Simulation summary

monoclinic RbMgVI₆ [C2] / r2SCAN+U+rVV10 / field gradient Vzz (Rb) -2.10 ×10²¹ V/m² / field gradient's asymmetry (Rb) 0.09 / quadrupole coupling size (Rb) 6.79 MHz / highest NQR line (Rb) 3.40 MHz / field gradient Vzz (Mg) 0.186 ×10²¹ V/m² / field gradient's asymmetry (Mg) 0.15